First-principles data

Formula & Space group & Method & Formation energy from the elements [eV/atom] \\
\hline
Na2Si3B12 & P42/mmc & r²SCAN+rVV10 & 0.11 \\